Calculated properties

With DFT (r2SCAN), we obtain for CuGd2RbS4 (space group Cmcm) a mean vibrational wavenumber of the Rb sublattice of 86 cm⁻¹, a mean vibrational wavenumber of the Gd sublattice of 106 cm⁻¹, a mean vibrational wavenumber of the Cu sublattice of 117 cm⁻¹ and a mean vibrational wavenumber of the S sublattice of 229 cm⁻¹.
Calculations on ThRu2Si2 (space group I4/mmm) with DFT (r2SCAN) yield a mean vibrational wavenumber of the Th sublattice of 84 cm⁻¹, a mean vibrational wavenumber of the Ru sublattice of 191 cm⁻¹ and a mean vibrational wavenumber of the Si sublattice of 336 cm⁻¹.
With DFT (r2SCAN), we obtain for Nb2P3O12 (space group C2/c) a mean vibrational wavenumber of the Nb sublattice of 254 cm⁻¹, a mean vibrational wavenumber of the P sublattice of 635 cm⁻¹ and a mean vibrational wavenumber of the O sublattice of 485 cm⁻¹.
With r²SCAN+rVV10, we obtain for Na3SbSe3 (space group P213) a mean vibrational wavenumber of the Na sublattice of 136 cm⁻¹, a mean vibrational wavenumber of the Sb sublattice of 122 cm⁻¹ and a mean vibrational wavenumber of the Se sublattice of 111 cm⁻¹.
Calculations on scheelite-type LuVO4 (space group I41/a) with DFT (r2SCAN) yield a mean vibrational wavenumber of the Lu sublattice of 124 cm⁻¹, a mean vibrational wavenumber of the V sublattice of 405 cm⁻¹ and a mean vibrational wavenumber of the O sublattice of 449 cm⁻¹.
With DFT (r2SCAN), we obtain for ZnNiSb (space group F-43m) a mean vibrational wavenumber of the Ni sublattice of 180 cm⁻¹, a mean vibrational wavenumber of the Zn sublattice of 130 cm⁻¹ and a mean vibrational wavenumber of the Sb sublattice of 133 cm⁻¹.
With DFT (r2SCAN), we obtain for SnAuYS3 (space group Pnma) a mean vibrational wavenumber of the Y sublattice of 139 cm⁻¹, a mean vibrational wavenumber of the Au sublattice of 71 cm⁻¹, a mean vibrational wavenumber of the Sn sublattice of 90 cm⁻¹ and a mean vibrational wavenumber of the S sublattice of 237 cm⁻¹.
Calculations on Cu2MgO4 (space group I41/amd) with DFT (r2SCAN) yield a mean vibrational wavenumber of the Cu sublattice of 282 cm⁻¹, a mean vibrational wavenumber of the Mg sublattice of 323 cm⁻¹ and a mean vibrational wavenumber of the O sublattice of 464 cm⁻¹.
Calculations on Ba2ErSbO6 (space group Fm-3m) with DFT (r2SCAN) yield a mean vibrational wavenumber of the Ba sublattice of 100 cm⁻¹, a mean vibrational wavenumber of the Er sublattice of 153 cm⁻¹, a mean vibrational wavenumber of the Sb sublattice of 251 cm⁻¹ and a mean vibrational wavenumber of the O sublattice of 390 cm⁻¹.
With DFT (r2SCAN), we obtain for ordered Zr0.25Ti0.75N (space group Cmmm) a mean vibrational wavenumber of the Zr sublattice of 218 cm⁻¹, a mean vibrational wavenumber of the Ti sublattice of 231 cm⁻¹ and a mean vibrational wavenumber of the N sublattice of 511 cm⁻¹.
With DFT (r2SCAN), we obtain for SnCs2Ge3O9 (space group P6_3/m) a mean vibrational wavenumber of the Cs sublattice of 69 cm⁻¹, a mean vibrational wavenumber of the Sn sublattice of 212 cm⁻¹, a mean vibrational wavenumber of the Ge sublattice of 300 cm⁻¹ and a mean vibrational wavenumber of the O sublattice of 450 cm⁻¹.
With r²SCAN+rVV10, we obtain for Sr3AlAs3 (space group Cmce) a mean vibrational wavenumber of the Sr sublattice of 107 cm⁻¹, a mean vibrational wavenumber of the Al sublattice of 297 cm⁻¹ and a mean vibrational wavenumber of the As sublattice of 137 cm⁻¹.
Calculations on MnPdAsO6 (space group C2/c) with r²SCAN+U yield a mean vibrational wavenumber of the Mn sublattice of 240 cm⁻¹, a mean vibrational wavenumber of the Pd sublattice of 281 cm⁻¹, a mean vibrational wavenumber of the As sublattice of 296 cm⁻¹ and a mean vibrational wavenumber of the O sublattice of 491 cm⁻¹.
With DFT (r2SCAN), we obtain for K3VO8C (space group Cm) a mean vibrational wavenumber of the K sublattice of 126 cm⁻¹, a mean vibrational wavenumber of the V sublattice of 398 cm⁻¹, a mean vibrational wavenumber of the C sublattice of 1000 cm⁻¹ and a mean vibrational wavenumber of the O sublattice of 449 cm⁻¹.
Calculations on M'-thulium tantalate with DFT (r2SCAN) yield a mean vibrational wavenumber of the Tm sublattice of 136 cm⁻¹, a mean vibrational wavenumber of the Ta sublattice of 188 cm⁻¹ and a mean vibrational wavenumber of the O sublattice of 467 cm⁻¹.
Calculations on MnTi(PO4)2 (space group P21/m) with r²SCAN+U yield a mean vibrational wavenumber of the Mn sublattice of 188 cm⁻¹, a mean vibrational wavenumber of the Ti sublattice of 335 cm⁻¹, a mean vibrational wavenumber of the P sublattice of 632 cm⁻¹ and a mean vibrational wavenumber of the O sublattice of 514 cm⁻¹.
Calculations on RhCuSiS4 (space group Imma) with DFT (r2SCAN) yield a mean vibrational wavenumber of the Cu sublattice of 135 cm⁻¹, a mean vibrational wavenumber of the Rh sublattice of 215 cm⁻¹, a mean vibrational wavenumber of the Si sublattice of 323 cm⁻¹ and a mean vibrational wavenumber of the S sublattice of 312 cm⁻¹.
With r²SCAN+rVV10, we obtain for Sn2CdMgAs4 (space group I-4) a mean vibrational wavenumber of the Mg sublattice of 244 cm⁻¹, a mean vibrational wavenumber of the Cd sublattice of 99 cm⁻¹, a mean vibrational wavenumber of the Sn sublattice of 134 cm⁻¹ and a mean vibrational wavenumber of the As sublattice of 165 cm⁻¹.
Calculations on MoHoO4Cl (space group C2/m) with DFT (r2SCAN) yield a mean vibrational wavenumber of the Ho sublattice of 125 cm⁻¹, a mean vibrational wavenumber of the Mo sublattice of 306 cm⁻¹, a mean vibrational wavenumber of the O sublattice of 434 cm⁻¹ and a mean vibrational wavenumber of the Cl sublattice of 168 cm⁻¹.
With r²SCAN+rVV10, we obtain for InAgTeSe (space group Cc) a mean vibrational wavenumber of the Ag sublattice of 76 cm⁻¹, a mean vibrational wavenumber of the In sublattice of 118 cm⁻¹, a mean vibrational wavenumber of the Te sublattice of 109 cm⁻¹ and a mean vibrational wavenumber of the Se sublattice of 146 cm⁻¹.
With DFT (r2SCAN), we obtain for TiCrAgS4 (space group I2_12_12_1) a first moment of the normalized phonon density of states of 216 cm⁻¹, a T_D derived from the average phonon frequency of 415 K, a largest phonon DOS gap of 12 cm⁻¹, a zero-point vibrational energy (ZPVE) of 40.3 meV per atom and a specific heat c_v at 298 K of 0.468 J g⁻¹ K⁻¹.